First-principles data

crystal & space group & system & functional & remark & result \\
\hline
BaP4Te2 & Pnma & V_Te, Wyckoff position 4c at (0.44, 0.25, 0.44), growth conditions giving the defect its lowest formation energy & r2SCAN+rVV10 with HSE06 band edges & - & formation energy E_f of the defect with charge +1 for a Fermi level at the top of the valence band 0.52 eV; formation energy E_f of the defect with charge 0 for a Fermi level at the top of the valence band 0.71 eV; formation energy E_f of the defect with charge -1 for a Fermi level at the top of the valence band 2.17 eV; formation energy E_f of the defect with charge -2 for a Fermi level at the top of the valence band 3.41 eV; formation energy E_f of the defect with charge -3 for a Fermi level at the top of the valence band 5.57 eV; formation energy E_f of the defect with charge -4 for a Fermi level at the top of the valence band 7.05 eV \\
BaTe2O6 & Cmcm & N_O, Wyckoff position 4c at (0, 0.95, 0.25), growth conditions giving the defect its lowest formation energy & r2SCAN with HSE06 band edges & - & formation energy E_f of the defect with charge +3 for a Fermi level at the top of the valence band 1.41 eV; formation energy E_f of the defect with charge +2 for a Fermi level at the top of the valence band 2.68 eV; formation energy E_f of the defect with charge 0 for a Fermi level at the top of the valence band 4.44 eV; formation energy E_f of the defect with charge -1 for a Fermi level at the top of the valence band 5.50 eV \\
MgZn3O4 & Cm & interstitial H, in the growth that favours it most & r2SCAN with HSE06 band edges & - & formation energy E_f of the defect with charge +1 for a Fermi level at the top of the valence band -0.90 eV; formation energy E_f of the defect with charge 0 for a Fermi level at the top of the valence band 2.12 eV; formation energy E_f of the defect with charge -1 for a Fermi level at the top of the valence band 5.58 eV \\
CdGa4Sb4Se & R3m & Li_Cd, at the defect's most favorable μ limit & r2SCAN+rVV10 with HSE06 band edges & - & formation energy E_f of the defect with charge 0 for a Fermi level at the top of the valence band 0.53 eV; formation energy E_f of the defect with charge -1 for a Fermi level at the top of the valence band 0.56 eV \\
CuInHfS4 & Imma & Mg_In, at the defect's most favorable μ limit & r2SCAN with HSE06 band edges & - & formation energy E_f of the defect with charge 0 for a Fermi level at the top of the valence band 0.77 eV; formation energy E_f of the defect with charge -1 for a Fermi level at the top of the valence band 0.79 eV \\
CsErCdTe3 & Cmcm & F_Te, 8f position, fractional coordinates 0, 0.38, 0.54, synthesis conditions most favouring the defect & r2SCAN+rVV10 with HSE06 band edges & further charges may be stable & formation energy E_f of the defect with charge +1 for a Fermi level at the top of the valence band 0.78 eV; formation energy E_f of the defect with charge 0 for a Fermi level at the top of the valence band 2.03 eV; formation energy E_f of the defect with charge -1 for a Fermi level at the top of the valence band 3.27 eV \\
hexagonal cadmium sulfide & - & In_Cd, at the defect's most favorable μ limit & r2SCAN+rVV10 with HSE06 band edges & further charges may be stable & formation energy E_f of the defect with charge +1 for a Fermi level at the top of the valence band -1.66 eV; formation energy E_f of the defect with charge 0 for a Fermi level at the top of the valence band 0.54 eV \\
ZnIn2Te3Se & P1 & Te on Se's site, in the growth that favours it most & r2SCAN+rVV10 with HSE06 band edges & - & formation energy E_f of the defect with charge 0 for a Fermi level at the top of the valence band -0.02 eV \\